Computed values

## tetragonal Cs<sub>2</sub>PbCl<sub>2</sub>F<sub>4</sub> (I4/mmm)
r2SCAN+rVV10 results
volume of the unit cell: 419.4 Å³
number of formula units Z: 2

## Cu2InAlTe4 (I-4)
HSEsol results
volume of the conventional unit cell (16 atoms): 449.6 Å³
volume per atom: 28.10 Å³

## tetragonal Fe<sub>4</sub>CoPt<sub>3</sub> (P4/mmm)
r²SCAN results
volume of the unit cell (Z = 1): 106.9 Å³

## tetragonal TlMnSe<sub>2</sub> (I-4m2)
r²SCAN results
conventional cell volume (8 atoms): 210.6 Å³

## rhombohedral Sr<sub>4</sub>Ru<sub>3</sub>O<sub>12</sub> (R-3)
r²SCAN results
conventional cell volume (hexagonal axes): 710.8 Å³
number of atoms in the cell: 57
volume per atom: 12.47 Å³

## orthorhombic CsAgSe<sub>4</sub> (P2<sub>1</sub>2<sub>1</sub>2<sub>1</sub>)
r2SCAN+rVV10 results
volume of the conventional unit cell (24 atoms): 719.8 Å³
volume per atom: 29.99 Å³

## Y3Ni2Si3 (Cmcm)
GGA-PBE results
unit cell volume (32 atoms): 584.0 Å³

## rhombohedral Zr<sub>3</sub>V<sub>3</sub>N<sub>4</sub> (R32)
SG4 results
unit cell volume (hexagonal axes): 352.7 Å³
number of atoms in the cell: 30

## tetragonal GeSi<sub>5</sub> (I-4m2)
GGA-PBEsol results
volume of the conventional unit cell: 245.2 Å³
number of atoms in the cell: 12

## Ba2YCu4O8 (Cmmm)
PBEsol, at 300 K with vibrations, on the crystal relaxed again in that results
cell volume (Z = 2): 399.9 Å³

## trigonal InAlPAs (P3m1)
GGA-PBEsol results
unit-cell volume: 96.42 Å³
number of atoms in the cell: 4
volume per atom: 24.11 Å³

## orthorhombic Ca<sub>2</sub>SiTe<sub>2</sub>Se<sub>2</sub> (Cmmm)
mBEEF results
unit-cell volume: 444.2 Å³
number of formula units Z: 2

## monoclinic K<sub>3</sub>Pb<sub>2</sub>NpTe<sub>6</sub> (C2/m)
r2SCAN+rVV10 results
conventional cell volume (24 atoms): 879.6 Å³

## CdZnAl4O8 (F-43m)
PBEsol+U results
unit cell volume: 558.5 Å³
number of formula units Z: 4

## Sn3SSe5 (P3m1)
PBE+D3(BJ) results
unit cell volume: 225.6 Å³
number of atoms in the cell: 9

## monoclinic SrMgC<sub>4</sub> (C2/m)
PET-OMat-S (machine-learned potential) results
unit-cell volume: 374.7 Å³
number of atoms in the cell: 24

## rhombohedral GaAlSe<sub>3</sub> (R-3c)
GGA-PBEsol results
conventional cell volume (hexagonal axes, 30 atoms): 646.3 Å³

## orthorhombic Os<sub>3</sub>IrB<sub>4</sub> (Pmm2)
r²SCAN results
unit cell volume (8 atoms): 83.20 Å³

## tetragonal Pt<sub>3</sub>RhO<sub>5</sub> (P4<sub>2</sub>/m)
r²SCAN results
volume of the unit cell: 223.7 Å³
number of formula units Z: 2
volume per atom: 12.43 Å³

## cubic NiIrZn<sub>2</sub> (Fm-3m)
r²SCAN results
unit cell volume: 202.9 Å³
number of formula units Z: 4

## CsCl-type BeTi
PET-OMat-S (machine-learned potential) results
volume of the conventional unit cell: 25.20 Å³
number of atoms in the cell: 2
volume per atom: 12.60 Å³

## cristobalite-type PNO (I2<sub>1</sub>2<sub>1</sub>2<sub>1</sub>)
r²SCAN results
unit cell volume: 148.6 Å³
number of formula units Z: 4
volume per atom: 12.38 Å³

## CaVN2 (R-3m)
r²SCAN results
volume of the conventional unit cell (hexagonal axes, 12 atoms): 130.4 Å³

## orthorhombic Cu<sub>2</sub>CdSiS<sub>4</sub> (Pmn2<sub>1</sub>)
GGA-PBE results
unit cell volume: 313.4 Å³
number of formula units Z: 2